First-principles data

[GFN1-xTB (tight binding)] TiS2, sheet (remark: without LO-TO splitting): ω_max(Γ) = 306 cm^-1
[r2SCAN+U] CaMg30VO32 (P4/mmm) (remark: without LO-TO splitting): ω_max(Γ) = 654 cm^-1
[SevenNet-0 (machine-learned potential)] V3Mo3Ge2Si (#189) (remark: without LO-TO splitting): ω_max(Γ) = 408 cm^-1
[PET-OMat-S (machine-learned potential)] Ba2Au4InSi3 (P-4m2) (remark: without LO-TO splitting): ω_max(Γ) = 258 cm^-1
[r²SCAN] Cu2CdTiS2Se2 (#42), in the unit cell of Cu2ZnTiS2Se2 (remark: without LO-TO splitting): ω_max(Γ) = 429 cm^-1
[PBEsol] delta-WN (P-6m2), +1.5% shear strain between [0001] and [1-100] (remark: without LO-TO splitting): ω_max(Γ) = 502 cm^-1
[PBEsol] Ga2O3 (C2/m) (remark: without LO-TO splitting): ω_max(Γ) = 716 cm^-1 [expt.: Ga2O3 (β, C2/m): highest zone-centre phonon = 772 cm⁻¹ (298 K, Ag(10), highest Raman-active mode)]
[PBEsol] La2ScSnN (#123) (remark: without LO-TO splitting): ω_max(Γ) = 355 cm^-1
[HISS] MnPbAl2 (I4/mmm) (remark: without LO-TO splitting): ω_max(Γ) = 203 cm^-1
[PBEsol] ordered Cd0.75Hg0.25SnS (#8) (remark: without LO-TO splitting): ω_max(Γ) = 245 cm^-1
[r²SCAN] Y3As2Bi (#164), +1.6% (0001) biaxial strain (remark: without LO-TO splitting): ω_max(Γ) = 198 cm^-1
[MACE-MPA-0 (machine-learned potential)] Mn3Co3Ni (#107) (remark: not the ground state; without LO-TO splitting): ω_max(Γ) = 198 cm^-1
[SevenNet-l3i5 (machine-learned potential)] Hf2MnS4 (#12) (remark: without LO-TO splitting): ω_max(Γ) = 369 cm^-1
[SevenNet-0 (machine-learned potential)] BaSrCuO2F2 (#63) (remark: without LO-TO splitting): ω_max(Γ) = 386 cm^-1
[PET-OMat-S (machine-learned potential)] Cu2HgSnSTe2Se (#8) (remark: without LO-TO splitting): ω_max(Γ) = 271 cm^-1
[SevenNet-0 (machine-learned potential)] BaSrSbBr (#160) (remark: without LO-TO splitting): ω_max(Γ) = 123 cm^-1
[PBEsol] Hf2Ti2Ru (#166), in the unit cell of Ti2Nb2Ru (remark: without LO-TO splitting): ω_max(Γ) = 302 cm^-1
[MACE-MPA-0 (machine-learned potential)] ScZnGaGe (#47) (remark: without LO-TO splitting): ω_max(Γ) = 245 cm^-1
[EAM (force field)] Pd7Pb (#225) (remark: without LO-TO splitting): ω_max(Γ) = 198 cm^-1
[r²SCAN] GdOF (R-3m) (remark: without LO-TO splitting): ω_max(Γ) = 474 cm^-1
[r²SCAN] yttrium monoaluminate (YAlO3) (#62), uniaxially strained by +1.2% along [100] (remark: without LO-TO splitting): ω_max(Γ) = 730 cm^-1
[PBEsol] nickel monoboride (NiB) (#63), -4.5% uniaxial deformation along [010], cell otherwise fixed (remark: without LO-TO splitting): ω_max(Γ) = 834 cm^-1
[r2SCAN+rVV10] K5AuO2I2 (Pbam) (remark: without LO-TO splitting): ω_max(Γ) = 557 cm^-1
[SevenNet-0+D3(BJ) (machine-learned potential)] ordered Ba0.5Ca0.5SeO3 (#148) (remark: without LO-TO splitting): ω_max(Γ) = 781 cm^-1
[MACE-MPA-0 (machine-learned potential)] Fe5Co6Pb (#71) (remark: without LO-TO splitting): ω_max(Γ) = 252 cm^-1
[PET-OMAD-S (machine-learned potential)] YPd2Al (#194), under +2.25% shear between [11-20] and [1-100] (remark: without LO-TO splitting): ω_max(Γ) = 298 cm^-1
[PET-MAD-S 1.6+D3(BJ) (machine-learned potential)] C6H3I3 (#19), under 6 GPa pressure (remark: without LO-TO splitting): ω_max(Γ) = 3246 cm^-1
[PBEsol] Mg3ZrIr4 (#123) (remark: without LO-TO splitting): ω_max(Γ) = 354 cm^-1
[PET-OMat-S (machine-learned potential)] In4NAs3 (R3m) (remark: without LO-TO splitting): ω_max(Γ) = 465 cm^-1
[PBEsol] AuCu2Sn (Amm2) (remark: without LO-TO splitting): ω_max(Γ) = 201 cm^-1
[r2SCAN+U] MgSc2VO6 (#1) (remark: without LO-TO splitting): ω_max(Γ) = 692 cm^-1
[MACE-MPA-0 (machine-learned potential)] CsH2PO3S (#8) (remark: without LO-TO splitting): ω_max(Γ) = 2799 cm^-1